DFT results

1. C3H9Cl3GaOP [No. 9]: r²SCAN+rVV10 and r²SCAN strongest IR peak position 1090 1/cm, intensity of the strongest IR band 962 km/mol, total intensity of the IR-active modes 2486 km/mol, ωLO,max 3143 1/cm
2. Pb2AuI7 [No. 2]: r²SCAN+rVV10 and r²SCAN strongest IR peak position 45 1/cm, intensity of the strongest IR band 269 km/mol, total intensity of the IR-active modes 893 km/mol, ωLO,max 186 1/cm
3. Tb5O4(SeO3)2Cl3 [No. 12]: r2SCAN meta-GGA strongest IR peak position 345 1/cm, intensity of the strongest IR band 2125 km/mol, total intensity of the IR-active modes 12281 km/mol, ωLO,max 946 1/cm
4. hexagonal La2O3 [P-3m1]: r2SCAN meta-GGA strongest IR peak position 186 1/cm, intensity of the strongest IR band 2049 km/mol, total intensity of the IR-active modes 4763 km/mol, ωLO,max 558 1/cm
5. DyNiBi [F-43m]: r2SCAN meta-GGA strongest IR peak position 166 1/cm, intensity of the strongest IR band 292 km/mol, total intensity of the IR-active modes 304 km/mol, ωLO,max 177 1/cm
6. Pb2CdUO6 [P21/c]: r2SCAN meta-GGA strongest IR peak position 468 1/cm, intensity of the strongest IR band 1227 km/mol, total intensity of the IR-active modes 9052 km/mol, ωLO,max 645 1/cm
7. YMgInS4 [Imma]: r2SCAN meta-GGA strongest IR peak position 220 1/cm, intensity of the strongest IR band 862 km/mol, total intensity of the IR-active modes 3659 km/mol, ωLO,max 380 1/cm
8. norsethite barium magnesium carbonate [No. 167]: r2SCAN meta-GGA strongest IR peak position 1447 1/cm, intensity of the strongest IR band 5028 km/mol, total intensity of the IR-active modes 7009 km/mol, ωLO,max 1575 1/cm
9. Li2CuSb [F-43m]: r2SCAN meta-GGA strongest IR peak position 242 1/cm, intensity of the strongest IR band 1200 km/mol, total intensity of the IR-active modes 1349 km/mol, ωLO,max 362 1/cm
10. Y6MnSi2S14 [No. 143]: r²SCAN and PBEsol+U strongest IR peak position 503 1/cm, intensity of the strongest IR band 1868 km/mol, total intensity of the IR-active modes 12270 km/mol, ωLO,max 576 1/cm
11. Tl2CrO4 (thallium chromate) [No. 12]: r2SCAN meta-GGA strongest IR peak position 857 1/cm, intensity of the strongest IR band 763 km/mol, total intensity of the IR-active modes 3489 km/mol, ωLO,max 942 1/cm
12. CaBi2O6 [No. 162]: r2SCAN meta-GGA strongest IR peak position 443 1/cm, intensity of the strongest IR band 3100 km/mol, total intensity of the IR-active modes 5710 km/mol, ωLO,max 595 1/cm
13. Gd2W2O9 [P-1]: r²SCAN and HSE06 strongest IR peak position 764 1/cm, intensity of the strongest IR band 1144 km/mol, total intensity of the IR-active modes 13573 km/mol, ωLO,max 938 1/cm
14. K2MgF4 [I4/mmm]: r2SCAN meta-GGA strongest IR peak position 495 1/cm, intensity of the strongest IR band 341 km/mol, total intensity of the IR-active modes 1372 km/mol, ωLO,max 552 1/cm
15. LaB2O4F [Pbca]: r2SCAN meta-GGA strongest IR peak position 1414 1/cm, intensity of the strongest IR band 2271 km/mol, total intensity of the IR-active modes 7065 km/mol, ωLO,max 1582 1/cm
16. Y3CrO6 [No. 148]: r²SCAN+U and HSE06 strongest IR peak position 447 1/cm, intensity of the strongest IR band 1617 km/mol, total intensity of the IR-active modes 8364 km/mol, ωLO,max 667 1/cm